Simulation summary

| Crystal | Space group | System | Theory | Mean lattice thermal conductivity at 300 K by the Boltzmann equation in a learned potential [W/(m K)] | Lattice thermal conductivity in its best direction at 300 K by the Boltzmann equation in a learned potential [W/(m K)] | Lattice thermal conductivity in its worst direction at 300 K by the Boltzmann equation in a learned potential [W/(m K)] | Ratio of the best direction's lattice thermal conductivity to the worst's at 300 K by the Boltzmann equation in a learned potential | Mean lattice thermal conductivity with one isotope of each element at 300 K by the Boltzmann equation in a learned potential [W/(m K)] | Mean width of the phonons, as a share of their frequency, at 300 K by the Boltzmann equation in a learned potential [%] |
|---|---|---|---|---|---|---|---|---|---|
| KNaLiP7 | Pbca | temperature: 300 | Boltzmann equation in PET-MAD, on a structure that the potential relaxed and DFT didn't | 0.34 | 0.44 | 0.18 | 2.46 | 0.34 | 5.90 |
| Ba3Sr2Co2N4 | P2_1/c | temperature: 300 | Boltzmann equation in PET-OMat, on a structure that the potential relaxed and DFT didn't | 1.07 | 1.16 | 1.02 | 1.14 | 1.07 | 4.44 |